## Ta(110) (Im-3m) covered by PtSe2(0001) (P-3m1)
r2SCAN+rVV10 results
ideal work of separation (W_sep): 2.24 J/m²
minimum atom–atom distance between film and substrate: 2.55 angstrom
work function of PtSe2 minus that of Ta: 0.00 eV

## CaZn2As2(10-11) (P-3m1) covered by Cu2CdGeS4(010) (Pmn21)
r2SCAN+rVV10 results
ideal work of separation (W_sep): 0.46 J/m²
minimum atom–atom distance between film and substrate: 2.52 angstrom
interface dipole: 0.19 eV